PET-OMat-S (machine-learned potential) run on Ti2V2W3 (space group R-3m) finished: unit cell volume (hexagonal axes, Z = 3) = 324.3 Å³
HSEsol run on VNb4 (space group C2/m) (remark: doubtful: it relaxed to a cell whose proportions differ from the given one's by over 8%) finished: conventional cell volume = 165.7 Å³, number of atoms in the cell = 10
PET-OMat-S (machine-learned potential) run on AuLi (space group P63/mmc) finished: cell volume V = 77.36 Å³, number of atoms in the cell = 4
HSE06+D3(BJ) run on C10H12Br2CuN4O2 (space group P-1) finished: conventional cell volume (31 atoms) = 333.2 Å³, volume per atom = 10.75 Å³